Simulation summary

Calculations on Fd-3m LiGa (111) on P-3m1 Ge2Sb2Te5 (0001) with r²SCAN+rVV10 yield a shortest distance across of 2.89 Å and an interface dipole of -1.16 eV.
Calculations on CaLa2Ir (R3m, no. 160) with DFT-PBEsol yield a volume of 36 Å³ per atom.
Calculations on FeCo6Pt (C2/m, no. 12) with r²SCAN + SOC yield a spin magnetisation of 1.81 T.
Calculations on Tl3UPu2Te6 (C2/m, no. 12) with r²SCAN+rVV10 yield an energy above hull of 0.0 meV/atom, a cohesive energy of 3.94 eV/atom, a density of 8.18 g/cm³ and a formation energy with spin-orbit coupling of -0.920 eV/atom.